First-principles data

r²SCAN predicts that Sc2Mg (Cmcm) has a width of hyperbolic range of 0.00 eV and a mean interband ε2 from 800 to 2500 nm of 32. r²SCAN gives Y4SiN3 (P63/mmc) a width of hyperbolic range of 0.00 eV and a mean interband ε2 from 800 to 2500 nm of 21. r2SCAN+rVV10 predicts that BaZnAl (Cmcm) has a width of hyperbolic range of 0.00 eV and a mean interband ε2 from 800 to 2500 nm of 21. r²SCAN predicts that Sc6RhCu5 (Cmmm) has a width of hyperbolic range of 0.00 eV and a mean interband ε2 from 800 to 2500 nm of 22. r²SCAN predicts that CaPd2Ga3 (P6/mmm) has a width of hyperbolic range of 0.00 eV and a mean interband ε2 from 800 to 2500 nm of 32. r²SCAN gives Mg8In (I4/mmm) a width of hyperbolic range of 0.00 eV and a mean interband ε2 from 800 to 2500 nm of 66. r2SCAN+rVV10 gives Sr2La4As3N2 (I4/mmm) a width of hyperbolic range of 0.44 eV and a mean interband ε2 from 800 to 2500 nm of 1.0. r²SCAN predicts that YAg2SnS4 (P2/m) has a width of hyperbolic range of 0.21 eV and a mean interband ε2 from 800 to 2500 nm of 0.78. r²SCAN predicts that Ni2Pt2SnSi (P4mm) has a width of hyperbolic range of 0.00 eV and a mean interband ε2 from 800 to 2500 nm of 36. r²SCAN gives LaAu3Al (P63/mmc) a width of hyperbolic range of 0.00 eV and a mean interband ε2 from 800 to 2500 nm of 39. r²SCAN predicts that BaZn2In2 (P4/nmm) has a width of hyperbolic range of 0.00 eV and a mean interband ε2 from 800 to 2500 nm of 23. r²SCAN gives YbZnIn (P63/mmc) a width of hyperbolic range of 0.00 eV and a mean interband ε2 from 800 to 2500 nm of 35.